Compound; Space group; Theory; Lowest optical phonon frequency at Γ (imaginary shown as negative) [cm^-1]
ordered MgS0.2Se0.8; No. 160; DFT-r2SCAN; 38.27